- K2 Li2 S5 Zn3 (space group I-4, tetragonal): r²SCAN total magnetic moment per formula unit 0.00 μB
- F6 K1 Os1 (space group R-3, rhombohedral): optB86b-vdW (remark: other calculations of this phase find no net moment) total magnetic moment per formula unit 3.00 μB
- Pt1 Ru1 Zr4 (space group I422, tetragonal): LDA total magnetic moment per formula unit 0.00 μB
- Rb2 Sn1 Sr1 Te4 (space group I-42m, tetragonal): r²SCAN total magnetic moment per formula unit 0.00 μB
- LiFe6Si2Ge2 (space group R3m): LAK (remark: another spin order may be lower) total magnetic moment per formula unit 14.04 μB
- Mg2 O8 V3 (space group C2/m, monoclinic): GAM (remark: other calculations of this phase find no net moment) total magnetic moment per formula unit 1.00 μB
- Ba7 Cu1 O48 Ru16 (space group Cm, monoclinic): r2SCAN+U (remark: the magnetic order is undecided) total magnetic moment per formula unit 1.00 μB
- O6 Pb1 Ru1 Sc2 (space group R3, rhombohedral): HISS (remark: another spin order may be lower) total magnetic moment per formula unit 2.0 μB
- Co4 Cu1 Ta1 (space group F-43m, cubic): LDA total magnetic moment per formula unit 2.42 μB
- Al1 Fe4 Si3 (space group R3, rhombohedral): r²SCAN total magnetic moment per formula unit 5.47 μB
- Cu1 Mn2 Si1 (space group P4/mmm, tetragonal): optB86b-vdW (remark: another spin order may be lower) total magnetic moment per formula unit 4.78 μB
- Au2 Mg1 (space group Pnma, orthorhombic): r2SCAN+rVV10 total magnetic moment per formula unit 0.00 μB
- Ag2 Cr1 Li1 O3 (space group P42/mnm, tetragonal): PBE+U total magnetic moment per formula unit 0.00 μB
- LaCrTeO6 (space group P-31c): r2SCAN+U total magnetic moment per formula unit 0.00 μB
- F13 Sb2 (space group P-1, triclinic): r2SCAN+rVV10 total magnetic moment per formula unit 1.00 μB
- Ag2 Co1 Sc3 (space group P4/mmm, tetragonal): MGGAC (remark: another spin order may be lower) total magnetic moment per formula unit 0.52 μB